C5H6ClN3 (P21/c, #14) / r2SCAN+rVV10 / average volume of carbon atoms by Bader partitioning 8.3 Å3 / average volume of hydrogen atoms by Bader partitioning 5.7 Å3 / average volume of nitrogen atoms by Bader partitioning 14.8 Å3 / average volume of chlorine atoms by Bader partitioning 30.3 Å3
cubic BAs, H_{i}–Si_{B} complex / hybrid DFT (HSE06) / spin magnetic moment in the 0 charge state 0 μB